Calculated properties

MgP₂ [P4₃2₁2, no. 96] by r²SCAN → maximum phonon frequency 471 cm⁻¹, frequency of the highest longitudinal optical (LO) mode at the Γ point 466 cm⁻¹, DOS-weighted average phonon frequency ωav 272 cm⁻¹, ΘD from the first moment of the phonon DOS 522 K, largest phonon band gap 43 cm⁻¹, ZPE 50.6 meV/atom
lithium dysprosium tetraphosphate [C2/c, no. 15] by r²SCAN → maximum phonon frequency 1347 cm⁻¹, frequency of the highest longitudinal optical (LO) mode at the Γ point 1338 cm⁻¹, DOS-weighted average phonon frequency ωav 530 cm⁻¹, ΘD from the first moment of the phonon DOS 1017 K, largest phonon band gap 106 cm⁻¹, ZPE 98.6 meV/atom
phosphorus nitride imide [P2₁2₁2₁, no. 19] by r²SCAN → maximum phonon frequency 3445 cm⁻¹, frequency of the highest longitudinal optical (LO) mode at the Γ point 3445 cm⁻¹, DOS-weighted average phonon frequency ωav 899 cm⁻¹, ΘD from the first moment of the phonon DOS 1724 K, largest phonon band gap 2013 cm⁻¹, ZPE 167.1 meV/atom
Hf₂ON₂ [I4/mmm, no. 139] by r²SCAN → maximum phonon frequency 952 cm⁻¹, frequency of the highest longitudinal optical (LO) mode at the Γ point 952 cm⁻¹, DOS-weighted average phonon frequency ωav 368 cm⁻¹, ΘD from the first moment of the phonon DOS 706 K, largest phonon band gap 36 cm⁻¹, ZPE 68.5 meV/atom